First-principles data

Task: estimate the PBE result for Pt5HgP (space group P4/mmm).
Answer: conventional cell volume 114.1 Å³, number of atoms in the cell 7 and volume per atom 16.30 Å³

Q: What does SevenNet-l3i5 (machine-learned potential) give for SrCo2As2 (space group I4/mmm)?
A: The unit-cell volume (10 atoms) is 184.3 Å³ and the volume per atom is 18.43 Å³.

Q: What does r2SCAN give for Sc16Cu32Ga15As (space group Im-3m)?
A: The unit cell volume (128 atoms) is 1846 Å³ and the volume per atom is 14.42 Å³.

Q: What does PBE give for elemental iron (space group Im-3m)?
A: The cell volume (2 atoms) is 23.02 Å³.

Q: What does rVV10 give for SnBiSbSe4 (space group R3m)?
A: The unit cell volume (hexagonal axes, 21 atoms) is 607.3 Å³ and the volume per atom is 28.92 Å³.

Task: estimate the PBEsol result for Cs2RbHg12As9 (space group Cmmm).
Answer: cell volume V 1254 Å³ and number of atoms in the cell 48

Q: What does PBE give for In4GaP2As3 (space group Imm2)?
A: The volume of the conventional unit cell is 542.9 Å³ and the number of formula units Z is 2.

Q: What does PBE+U give for ErGd2Ni3Ga8 (space group Immm)?
A: The volume of the unit cell (Z = 2) is 489.4 Å³.

Q: What does SevenNet-0 (machine-learned potential) give for wurtzite zinc monoselenide?
A: The unit cell volume is 94.80 Å³ and the number of formula units Z is 2.

Q: What does PBEsol give for Zr4Mo4SiGe3 (space group Pm)?
A: The unit cell volume is 203.1 Å³ and the number of atoms in the cell is 12.

Q: What does PET-MAD-S 1.6 (machine-learned potential) give for TlAsSe3 (space group P21)?
A: The conventional cell volume is 302.9 Å³ and the number of formula units Z is 2.

Q: What does r2SCAN give for Zr3TaMo8 (space group R3m)?
A: The cell volume (hexagonal axes) is 645.0 Å³ and the number of formula units Z is 3.

Q: What does r²SCAN+rVV10 give for Cr2Se2ClI (space group Pmm2)?
A: The conventional cell volume is 146.0 Å³ and the number of formula units Z is 1.

Task: estimate the HSE06+D3 result for ZrTi3S8 (space group R-3m).
Answer: conventional cell volume (hexagonal axes) 754.2 Å³ and number of formula units Z 3

Q: What does optB86b-vdW give for MnNiSi4 (space group P4/mmm)?
A: The unit cell volume (Z = 1) is 77.98 Å³.

Task: estimate the r2SCAN result for SrSn2Se3 (space group Immm).
Answer: cell volume V (Z = 2) 345.1 Å³

Task: estimate the PBE result for RbTbSe2 (space group R-3m).
Answer: cell volume (hexagonal axes, 12 atoms) 376.9 Å³ and volume per atom 31.41 Å³

Q: What does r2SCAN give for Ca3ScBN4 (space group C2/m)?
A: The volume of the unit cell (Z = 4) is 501.1 Å³ and the volume per atom is 13.92 Å³.

Task: estimate the r²SCAN+U result for CuPt3O6 (space group Cmmm).
Answer: unit cell volume (20 atoms) 223.6 Å³

Task: estimate the PET-OMAD-S (machine-learned potential) result for Ba2CuPd3Zn4 (space group C222).
Answer: unit cell volume 403.0 Å³ and number of formula units Z 2

Q: What does PET-OMat-S (machine-learned potential) give for Cd7ZnS8 (space group P3m1)?
A: The unit cell volume is 406.8 Å³ and the number of formula units Z is 1.

Q: What does SevenNet-l3i5 (machine-learned potential) give for B2 MnPd (remark: not the ground state)?
A: The cell volume V (2 atoms) is 30.59 Å³ and the volume per atom is 15.30 Å³.

Q: What does MACE-MPA-0 (machine-learned potential) give for LaCu7O12 (space group Im-3)?
A: The unit cell volume is 405.4 Å³ and the number of formula units Z is 2.

Task: estimate the revPBE result for inverse perovskite Sc3AlC.
Answer: cell volume (5 atoms) 93.42 Å³ and volume per atom 18.68 Å³